Simulation summary

Crystal	Space group	Method	Result
C10H8CuN2O6PV	P-1	r2SCAN+rVV10	average Bader charge of N -1.32 e; average Bader charge of H 0.12 e; average Bader charge of Cu 1.22 e; average Bader charge of V 2.24 e; average Bader charge of C 0.20 e; average Bader charge of P 3.88 e
Mo₃O₄(PO₄)₃	P1̄	r2SCAN+U	average Bader charge of Mo 2.85 e; average Bader charge of P 3.90 e; average Bader charge of O -1.27 e